formula & symmetry & case & theory & mean IS (vs. metallic Ru) [mm/s] \\
\hline
orthorhombic Ti$_3$VRu$_4$ & Pmmm & 99Ru Mössbauer parameters & r2SCAN & 0.04 \\
C14 LuRu$_2$ & - & 99Ru Mössbauer parameters & r2SCAN & 0.15 \\
tetragonal V$_5$Ru$_4$Rh & P4/mmm & 99Ru Mössbauer parameters & r2SCAN & 0.07 \\